Computed values

- W8Pt (I4/mmm): r2SCAN C33 474.1 GPa, C44 122.6 GPa, Poisson's ratio (Voigt–Reuss–Hill average) 0.335, longitudinal acoustic velocity (polycrystalline average) 4.900 km s⁻¹, v_t (polycrystal) 2.444 km s⁻¹, Debye temperature Θ_D from the average sound velocity 324.5 K
- Ba3PtAl10O20 (C2/m): r2SCAN peak center of the strongest Raman line 682 cm-1, integrated intensity of the strongest Raman line as a percentage of the total 26, absolute Raman scattering efficiency of the strongest line 70 ×10⁻⁹ per cm per sr, Raman efficiency summed over all modes 270 ×10⁻⁹ per cm per sr, mean ε_∞ 3.19
- amorphous Si76Al24 oxynitride with 16% N: r2SCAN+rVV10 (remark: a learned potential made the glass) average Born effective charge of Al 2.73 e, average Born effective charge of N -2.04 e, average Born effective charge of O -1.72 e, average Born effective charge of Si 3.20 e
- Tl2CuPa2S6 (C2/m): r2SCAN+rVV10 magnetic polarization J 0.038 T
- TaWRe2 (Fm-3m): r2SCAN elastic shear modulus 161 GPa, Young's modulus 415 GPa
- Sr2MgPd4As3 (P-4m2): r2SCAN formation energy from the elements -0.84 eV/atom
- Na4LiIO6 (C2/m): r2SCAN shifted to the HSE06 gap index of refraction along b at a wavelength of 589 nm 1.68, principal refractive index at 589 nm (14° from a) 1.71, principal refractive index at 589 nm (axis inclined 40° to c) 1.71
- diamond (C), substitutional beryllium (Be_C): HSE06 net spin moment at charge +1 3 μB, net spin moment at charge -1 1 μB, net spin moment at charge -2 0 μB